Computed values

| crystal | symmetry | case | method | result |
|---|---|---|---|---|
| FePbAgF₆ | No. 102 | - | r²SCAN+U shifted to the HSE06 gap | no(589 nm) 1.69; nc(589 nm) 1.73 |
| ZnRbO | No. 71 | - | r²SCAN+rVV10 | shear elastic modulus 9.8 GPa; elastic modulus 26.7 GPa; Poisson ratio 0.36; volumetric mass density 3.79 g/cc; bulk modulus 30.2 GPa; universal anisotropy index (5G_V/GR + KV/KR − 6) 4.7 |
| magnesite (magnesium carbonate) | - | (0001) plane strained biaxially by -0.75% | GLLB-SC | average electron effective mass 1.90 mₑ |
| monoclinic hafnium(IV) oxide | No. 14 | Zr-for-Hf substitution complexed with a Sn-for-Hf substitution (Zr_Hf–Sn_Hf) | DFT-HSE06 | binding energy of the complex (Sn_Hf⁰ + Zr_Hf⁰ -> (Sn_Hf–Zr_Hf)⁰, isolated defects minus complex) 0.00 eV; binding energy of the complex (Sn_Hf²⁻ + Zr_Hf⁰ -> (Sn_Hf–Zr_Hf)²⁻, isolated defects minus complex) 0.06 eV |
| bcc sulfur(VI) fluoride(211) surface | No. 229 | - | r²SCAN+rVV10 | VBM depth below vacuum 10.6 eV |
| β-trisilicon tetranitride | - | Zn at an interstitial site (Znᵢ) | r²SCAN with HSE06 band edges | charge-state transition level (2+/+) referenced to the VBM 2.44 eV; charge-state transition level (2+/+) under the CBM 3.32 eV; charge-state transition level (+/0) referenced to the VBM 3.04 eV; charge-state transition level (+/0) under the CBM 2.73 eV; charge-state transition level (0/2-) referenced to the VBM 5.49 eV; charge-state transition level (0/2-) under the CBM 0.28 eV |
| In₃Au₂Li₃ | No. 160 | - | DFT-r2SCAN | magnetization M 0.0 Bohr magnetons per atom |
| Sc₂Sb | No. 129 | - | OFR2 | E_form -0.8 eV per atom |